DFT results

Sr3Ni2O6 (R-3c)
functional: r2SCAN+U
unit cell volume (hexagonal axes): 839.5 Å³
number of formula units Z: 6

AuCu6In2 (C2/m)
functional: PET-OMat-S (machine-learned potential)
unit cell volume (18 atoms): 264.8 Å³

In2BNP2 (Cm)
functional: DFT-PBEsol
unit cell volume (12 atoms): 201.9 Å³

tetragonal tungsten bronze Ba3Nb5O15
functional: DFT-r2SCAN
unit cell volume: 637.1 Å³
number of atoms in the cell: 46

Ca2ZnO2ClBr (I4mm)
functional: SevenNet-l3i5+D3(BJ) (machine-learned potential)
unit cell volume: 241.4 Å³
number of atoms in the cell: 14

arsenopyrite-type FeSbS
functional: DFT-PBEsol
unit cell volume (12 atoms): 191.8 Å³

CaMgTe2 (P4/nmm)
functional: r2SCAN+rVV10
unit cell volume: 465.8 Å³
number of formula units Z: 4

TaCl4 (C2/m)
functional: SCAN
unit cell volume: 509.0 Å³
number of formula units Z: 4
volume per atom: 25.45 Å³

YScMnNiIr (Cm)
functional: DFT-r2SCAN
unit cell volume: 182.7 Å³
number of atoms in the cell: 10
volume per atom: 18.27 Å³

In6P5As (C2)
functional: DFT-PBEsol
unit cell volume (Z = 2): 619.8 Å³

MgGeO3 (C2/m)
functional: MACE-MPA-0 (machine-learned potential)
unit cell volume: 220.9 Å³
number of formula units Z: 4
volume per atom: 11.04 Å³

RbPd2Ge2 (I4/mmm)
functional: r2SCAN+rVV10
unit cell volume: 236.6 Å³
number of formula units Z: 2